Calculated properties

CoNiK<sub>2</sub>H<sub>6</sub> [P-3m1] was studied in r2SCAN+rVV10 (remark: another spin order may be lower), where its magnetic moment equals 1.0 μB/formula unit.
Within PBEsol, W<sub>2</sub>Nb<sub>2</sub>Ta [Cmcm] is found to have a magnetic moment of 0.00 μB/formula unit.